r2SCAN gives Ir5V3 (space group Cmmm, #65) a C44 of 261 GPa, a C55 of 210 GPa and a C66 of 214 GPa. r2SCAN+U gives Sc2NiBiO6 (space group R3, #146) a C15 of 6.5 GPa. r2SCAN predicts that Hg2Na3 (space group P4_2/mnm, #136) has a C11 of 25.5 GPa, a C12 of 15.9 GPa, a C13 of 13.1 GPa, a C33 of 33.6 GPa, a C44 of 9.0 GPa and a C66 of 13.9 GPa. r2SCAN+rVV10 gives RbCuBr3 (space group I4/mmm) a C11 of 46.9 GPa, a C12 of 18.9 GPa, a C13 of 8.8 GPa, a C33 of 29.2 GPa, a C44 of 10.0 GPa and a C66 of 1.5 GPa. r2SCAN gives AgAlGe2O6 (space group C2/c) a C44 of 14.3 GPa, a C55 of 32.5 GPa, a C66 of 37.2 GPa, a C15 of 12.1 GPa, a C25 of 9.9 GPa and a C35 of 20.9 GPa. r2SCAN predicts that CrSi2 (space group I4/mmm, #139) has a C11 of 382 GPa, a C12 of 127 GPa, a C13 of 104 GPa, a C33 of 510 GPa, a C44 of 234 GPa and a C66 of 200 GPa. r2SCAN predicts that Nb2MgSe4 (space group C2/m, #12) has a C11 of 124 GPa, a C12 of 38.6 GPa, a C13 of 40.8 GPa, a C22 of 141 GPa, a C23 of 49.1 GPa and a C33 of 150 GPa. r2SCAN gives TaLa3O7 (space group P-1, #2) a C45 of -2.4 GPa, a C46 of -5.3 GPa and a C56 of 6.5 GPa. r2SCAN+rVV10 gives SnHgCuAgSe4 (space group I-4, #82) a C11 of 67.9 GPa, a C12 of 51.3 GPa, a C13 of 51.6 GPa, a C33 of 74.3 GPa, a C44 of 19.9 GPa and a C66 of 24.7 GPa. r2SCAN gives Bi2MgO5 (space group P21/c) a C44 of 37.4 GPa, a C55 of 26.4 GPa, a C66 of 35.0 GPa, a C15 of -1.0 GPa, a C25 of 1.7 GPa and a C35 of 26.2 GPa. r2SCAN+U predicts that WInO4 (space group P2_1/c, #14) has a C44 of 145 GPa, a C55 of 85.0 GPa, a C66 of 140 GPa, a C15 of 31.2 GPa, a C25 of -14.4 GPa and a C35 of 12.6 GPa. r2SCAN predicts that IrMo5Ta6 (space group Immm, #71) has a C11 of 390 GPa, a C12 of 157 GPa, a C13 of 206 GPa, a C22 of 443 GPa, a C23 of 153 GPa and a C33 of 397 GPa. r2SCAN predicts that Rh6Sc5Y (space group Cmmm, #65) has a C11 of 215 GPa, a C12 of 110 GPa, a C13 of 107 GPa, a C22 of 215 GPa, a C23 of 105 GPa and a C33 of 217 GPa. r2SCAN+U predicts that CrYGeO5 (space group Pbam, #55) has a C44 of 72.8 GPa, a C55 of 105 GPa and a C66 of 108 GPa. r2SCAN+rVV10 predicts that C7H6BrN3O (space group P-1) has a C24 of 3.5 GPa, a C25 of -1.7 GPa, a C26 of 12.7 GPa, a C34 of 1.0 GPa, a C35 of -7.2 GPa and a C36 of 0.4 GPa. r2SCAN predicts that Fe4YSi2 (space group Pnnm, #58) has a C11 of 181 GPa, a C12 of 87.6 GPa, a C13 of 120 GPa, a C22 of 240 GPa, a C23 of 61.0 GPa and a C33 of 265 GPa.